Ca2La3Ir2 [#12] by DFT-r2SCAN -> closest atom–atom distance 2.889 angstrom